[r²SCAN] Ag2Mg3La2 (C2/m): La local moment = 0.05 Bohr magnetons